Simulation summary

Y₃ScO₆ in Ia3̄, no. 206; G0W0 with the Bethe-Salpeter equation (from r2SCAN); calculated Eg^opt (G0W0+BSE): 5.42 eV; lowest direct excitonic transition energy from G₀W₀ and the Bethe–Salpeter equation: 5.42 eV; calculated Eb of the optical-gap exciton: 0.49 eV
orthorhombic calcium zirconate; G0W0 with the Bethe-Salpeter equation (from r2SCAN); calculated Eg^opt (G0W0+BSE): 5.76 eV; lowest direct excitonic transition energy from G₀W₀ and the Bethe–Salpeter equation: 5.76 eV; calculated Eb of the optical-gap exciton: 0.51 eV